Computed values

formula & symmetry & functional & result & expt. \\
\hline
Rh$_3$Y$_4$ & R-3m, No. 166 & r2SCAN & energy above hull 12 meV/atom; cohesive energy 5.47 eV/atom; states at Fermi level 0.46 per eV per atom; unenhanced Sommerfeld coefficient 7.63 mJ/(mol K²); density 7.00 g/cm³ & - \\
CaSeO$_4$·2H$_2$O & C2/c, No. 15 & r2SCAN+rVV10 & vibrational entropy (50 K) 17 J/(mol K); vibrational entropy (100 K) 56 J/(mol K); vibrational entropy (200 K) 134 J/(mol K); vibrational entropy (298 K) 200 J/(mol K); vibrational entropy (600 K) 346 J/(mol K); vibrational entropy (1000 K) 470 J/(mol K) & standard entropy = 53 cal/(mol K) for CaSeO4(H2O)2 (298 K) \\
CaAgAl & Imma & r2SCAN & energy above hull 0.0 meV/atom; cohesive energy 3.19 eV/atom; states at Fermi level 0.42 per eV per atom; unenhanced Sommerfeld coefficient 3.00 mJ/(mol K²); density 4.58 g/cm³ & - \\
N$_6$NbTa$_5$ & P-62m, No. 189 & PBEsol+DMFT & electronic heat capacity coefficient γ 5.59 mJ/(mol K²) & - \\